| Formula | Symmetry | Method | Remark | Energy of mixing from NiAl and CoAl in the Pm-3m structure [meV/atom] |
|---|---|---|---|---|
| CoNi3Al4 | Im-3m | revTPSS | doubtful: it includes the strain energy of another functional's geometry | 12.26 |